- RbLiCmO3 (space group Cmcm): DFT (r2SCAN) formation energy with spin-orbit coupling -2.421 eV/atom, states at Fermi level with spin-orbit coupling 0.24 per eV per atom